Ag2ZnSiS4 (space group Pc) by r2SCAN -> unit cell volume (Z = 2) 332.8 Å³
defect chalcopyrite Al2HgSe4 by PET-OMAD-S (machine-learned potential) -> unit cell volume 354.1 Å³, number of atoms in the cell 14
wurtzite CdO (space group P63mc) by PBEsol -> unit cell volume 64.19 Å³, number of formula units Z 2
CsCl-type RhIn (space group Pm-3m) by optB88-vdW -> unit cell volume 34.43 Å³, number of atoms in the cell 2, volume per atom 17.22 Å³
tetragonal PaRb2O4 (space group I4/mmm) by r2SCAN -> unit cell volume 275.2 Å³, number of formula units Z 2
Ti2CSn (space group R-3m) by r2SCAN+SOC -> unit cell volume (hexagonal axes) 181.0 Å³, number of formula units Z 3
monoclinic In2Rb2SeS3 (space group Pm) by PBEsol -> unit cell volume 205.4 Å³, number of atoms in the cell 8
hexagonal Nb3PaO10 (space group P6/mmm) by r2SCAN+rVV10 -> unit cell volume 186.2 Å³, number of atoms in the cell 14